Computed values

Within rVV10, YSc$_{3}$In$_{2}$N$_{6}$ (P2/m) is found to have a unit cell volume (12 atoms) of 153.5 Å³ and a volume per atom of 12.79 Å³.
Na$_{2}$NiPbO$_{4}$ (P2/m) was studied in HSE06, where its unit-cell volume (8 atoms) equals 95.07 Å³.
Ni$_{2}$B (I4/mcm) was studied in B3LYP, where its unit cell volume equals 106.1 Å³, its number of formula units Z equals 4 and its volume per atom equals 8.840 Å³.
Within r2SCAN+D3(BJ), MgLuAlO$_{4}$ (R3m) is found to have a volume of the conventional unit cell (hexagonal axes, Z = 3) of 238.4 Å³ and a volume per atom of 11.35 Å³.
Within PET-OMat-S (machine-learned potential), Ba$_{2}$ZrPbO$_{6}$ (P4/mmm) is found to have a conventional cell volume (10 atoms) of 157.6 Å³.
TiNbC2 (P4/mmm) was studied in PBE+rVV10L, where its cell volume V equals 43.21 Å³ and its number of formula units Z equals 1.
Within r2SCAN+rVV10, NdIr$_{4}$B$_{4}$ (P4$_{2}$/n) is found to have a unit cell volume (18 atoms) of 231.3 Å³.
Within GGA-PBE, MgZnO$_{2}$ (Pmmn) is found to have a unit cell volume of 158.4 Å³ and a number of formula units Z of 4.
Within HSEsol, BiCu$_{16}$Zn$_{7}$AlSi$_{7}$Te$_{32}$ (Cm) is found to have a unit cell volume of 3387 Å³, a number of atoms in the cell of 128 and a volume per atom of 26.46 Å³.
Within N12, BaCu$_{2}$InSeS$_{3}$ (Cm) is found to have a volume of the unit cell (Z = 2) of 358.3 Å³ and a volume per atom of 22.39 Å³.
Within GGA-PBEsol, KTaO$_{3}$ (Pm$\bar{3}$m) is found to have a cell volume of 63.53 Å³, a number of formula units Z of 1 and a volume per atom of 12.71 Å³.
Within r2SCAN+U, NiHf$_{2}$O$_{5}$ (P$\bar{1}$) is found to have a conventional cell volume (64 atoms) of 703.4 Å³.